Formula	Symmetry	System	Functional	Remark	Result
Zn3Sn2SeTe4	R-3m	-	rVV10	without LO-TO splitting	highest optical phonon frequency at Γ 140 cm⁻¹
AlRhCo2	P4/mmm	-	r2SCAN	-	frequency of the lowest Γ-point optical mode (negative values denote imaginary frequencies) 172.9 cm⁻¹
Sn2ZrS4Se2	Cm	(010) plane strained biaxially by -0.75%	PET-OMat-S+D3(BJ) (machine-learned potential)	-	frequency of the lowest Γ-point optical mode (negative values denote imaginary frequencies) 41.28 cm⁻¹
Pd2Pt2NiCu3	P4/mmm	2 + 2 superlattice	PBEsol	-	volume per atom 13.0 Å^3/atom
Fm-3m BaF2(110) on Fm-3m Mg2Si(110), fit 3	-	-	r2SCAN+rVV10 with HSE06 band edges	-	valence-band edge of BaF2 above that of Mg2Si -6.69 eV; conduction-band edge of BaF2 above that of Mg2Si 1.60 eV
HgB2Se2	R-3m	-	HSE06+D3	-	calculated Eg 0.54 eV
Ni5AuSe8	F-43m	-	r2SCAN	-	magnetisation μ0M 0.065 T; degree of spin polarisation at the Fermi energy 61 %
Fe12Gd2P7	Pm	-	r2SCAN	-	second-order elastic constant C46 -2.3 GPa
TiPdS2	P-6m2	-	HSE06	-	Debye temperature from elastic constants 325.2 K
CoF2	P42/mnm	-	r2SCANh	-	calculated minimum direct band gap 3.75 eV
Zn2Ge3O8	C2/m	-	r2SCAN	-	nearest-neighbour bond length d(Ge–O) 1.85 angstrom; nearest-neighbour bond length d(Zn–O) 1.95 angstrom
Pt3Pd3Mg2	Pmmm	-	r2SCAN	-	R at λ = 450 nm 61 %; R at λ = 550 nm 63 %; R at λ = 633 nm 62 %; R at λ = 650 nm 63 %
stannite ZnCu2SiS4	-	-	HSE06	-	high-frequency dielectric constant 5.98; refractive index 2.45; birefringence 0.049; reflectance in the transparent region below the gap 0.176; optical polarizability 21.3 Å³ per formula unit
Ga2B4As3Sb3	P3m1	-	MACE-MPA-0 (machine-learned potential)	-	compression modulus 94 GPa
Np3AcCs2O12	C2/m	-	r2SCAN	-	volume per atom 18.9 Å^3/atom
Be2(AsO4)(OH)·2H2O	P21/c	-	r2SCAN+rVV10	-	nearest-neighbour bond length d(H–O) 0.96 angstrom; nearest-neighbour bond length d(Be–O) 1.60 angstrom; nearest-neighbour bond length d(As–O) 1.68 angstrom
AlNi2Mg2	Immm	-	r2SCAN	-	EFG Vzz (Mg) -1.13 ×10²¹ V/m²; quadrupole asymmetry parameter for magnesium 0.53; Mg quadrupolar coupling constant CQ (absolute value) 5.43 MHz; maximum magnesium nuclear quadrupole resonance (NQR) frequency 1.55 MHz; EFG Vzz (Ni) -3.55 ×10²¹ V/m²; quadrupole asymmetry parameter for nickel 0.61
La2BaO4	Pnma	Y_Ba	r2SCAN with HSE06 band edges	further charges may be stable	number of unpaired electrons (q = +1) 0.00; number of unpaired electrons (q = 0) 1
In2Se2S	C2/m	S_i	r2SCAN+rVV10 with HSE06 band edges	further charges may be stable; The perfect crystal gains by a distortion that a defect or a carrier set off in another calculation, so it is probably unstable at 0 K, and these numbers are for the undistorted form	(2+/0) level relative to the valence band maximum 0.38 eV; (2+/0) level's depth below the conduction band minimum 1.61 eV
BaSiTeO6	P312	-	r2SCAN	-	maximum polar-mode LO frequency ωLO 815 cm⁻¹
PtNi2Rb2S4	Fmmm	-	r2SCAN	-	number of 4p electrons per rubidium atom in filled states 6.0; normalized first moment of the occupied Rb 4p projected density of states about the VBM -11.52 eV; number of 3d electrons per nickel atom in filled states 8.7; normalized first moment of the occupied Ni 3d projected density of states about the VBM -1.37 eV; number of 5d electrons per platinum atom in filled states 8.7; normalized first moment of the occupied Pt 5d projected density of states about the VBM -2.91 eV
AuTi6Sb	Pm-3	-	r2SCAN	-	volume per atom 17.0 Å^3/atom
Zn4NbHf5	P4/mmm	-	r2SCAN	-	density of states at the Fermi level with spin-orbit coupling 0.67 per eV per atom; cohesive energy per atom with spin-orbit coupling (SOC) 4.41 eV atom⁻¹
Ba2NiZn4	I4/mmm	-	r2SCAN	-	unscreened Drude plasma energy 2.54 eV; lowest of the three principal unscreened plasma energies 2.34 eV; lowest plasmon energy 9.40 eV; αs (opaque sample) 53 %; daylight transmittance of a 10 nm film 34 %; width of the hyperbolic region 0.00 eV